orthorhombic C₂H₃N [Cmc2₁], at 3 GPa; mBEEF; electron band mass: 1.07 m₀
monoclinic Cs₂PbSn₂Se₄ [C2/m]; r2SCAN+rVV10; electron band mass: 0.46 m₀
monoclinic K₂La₂O(BO₃)₂ [P2₁/c]; r²SCAN; electron band mass: 1.30 m₀
rhombohedral COS [R3m], +2% biaxial strain in the (10-10) plane, other dimensions held; TASK (remark: doubtful); electron band mass: 3.69 m₀